PET-OMat-S (machine-learned potential) predicts that trigonal AlAsIn2Sb2 (space group P3m1, #156) has a conventional cell volume (6 atoms) of 192.4 Å³.
revTPSS gives cubic Al4As3Sb (space group P-43m, #215) a conventional cell volume of 196.2 Å³, a number of formula units Z of 1 and a volume per atom of 24.52 Å³.
r2SCAN+rVV10 gives NaAlS2 (space group I-42d) a conventional cell volume of 353.8 Å³, a number of atoms in the cell of 16 and a volume per atom of 22.11 Å³.
MACE-MPA-0 (machine-learned potential) predicts that alpha-cristobalite silica (space group P41212, #92) has a conventional cell volume of 186.1 Å³ and a number of formula units Z of 4.
OFR2 gives CeGa (space group R-3m) a conventional cell volume (hexagonal axes) of 124.7 Å³ and a number of atoms in the cell of 6.
DFT (PBEsol) gives hexagonal Ga2InP3 (space group P63mc, #186) a conventional cell volume (12 atoms) of 261.8 Å³.
PET-OMat-S (machine-learned potential) predicts that Ga3Sc4BN8 (space group P3m1) has a conventional cell volume of 201.0 Å³ and a number of formula units Z of 1.
DFT (r2SCAN) gives B2 HfCo (space group Pm-3m) a conventional cell volume (Z = 1) of 31.62 Å³ and a volume per atom of 15.81 Å³.
DFT (r2SCAN) gives tetragonal CeRhTl5 (space group P4/mmm, #123) a conventional cell volume (Z = 1) of 178.6 Å³ and a volume per atom of 25.51 Å³.
MACE-MPA-0 (machine-learned potential) predicts that Ba3PdO4 (space group I4/mmm) has a conventional cell volume of 305.3 Å³ and a number of formula units Z of 2.
DFT (PBEsol) predicts that hexagonal Hg2Ho (space group P6/mmm, #191) has a conventional cell volume (Z = 1) of 67.74 Å³ and a volume per atom of 22.58 Å³.
DFT (r2SCAN) predicts that orthorhombic Al3AsInSb3 (space group Pmm2, #25) has a conventional cell volume of 232.3 Å³ and a number of formula units Z of 1.